{"formula": "Sn3Ge2", "sg": "P4/mbm", "xc": "PET-MAD-S 1.6 (machine-learned potential)", "unit cell volume [Å³]": 240.6, "number of formula units Z": 2, "volume per atom [Å³]": 24.06}
{"formula": "Rh₂InAl intermetallic", "sg": "P4/mmm", "xc": "r²SCAN", "unit cell volume [Å³]": 59.40, "number of formula units Z": 1}
{"formula": "Y4Co4Al", "sg": "C2/m", "xc": "r²SCAN", "unit cell volume [Å³]": 355.7, "number of formula units Z": 2}
{"formula": "ordered Ta₀.₅Nb₀.₅P", "sg": "P3m1", "xc": "PBE", "unit cell volume (12 atoms) [Å³]": 198.5}